{"formula": "K4CaF6", "sg": "R-3c, rhombohedral", "xc": "r²SCAN", "principal component of the electric field gradient at the calcium site [×10²¹ V/m²]": 0.00, "principal component of the electric field gradient at the fluorine site [×10²¹ V/m²]": -0.58, "fluorine electric field gradient (EFG) asymmetry parameter": 0.44}